DFT results

Calculations on cubic HgRh2Se4 in Fd-3m, cubic with r2SCAN yield an energy above hull of 2 meV/atom, a cohesive energy of 3.53 eV/atom, a density of 7.80 g/cm³ and a formation energy with spin-orbit coupling of -0.471 eV/atom.
Calculations on triclinic Hf2ON2 in P1, triclinic with r2SCAN yield an energy above hull of 2 meV/atom, a cohesive energy of 7.49 eV/atom, a density of 10.49 g/cm³ and a formation energy with spin-orbit coupling of -2.462 eV/atom.
With r2SCAN, we obtain for orthorhombic LaOSe in Cmce, orthorhombic an energy above hull of 29 meV/atom, a cohesive energy of 5.94 eV/atom and a density of 6.16 g/cm³.
In the lab, NbO2F (Pm-3m) shows a density of 4 g/cm³. With r2SCAN, we obtain for orthorhombic NbO2F in Amm2, orthorhombic an energy above hull of 110 meV/atom, a cohesive energy of 6.24 eV/atom and a density of 3.95 g/cm³.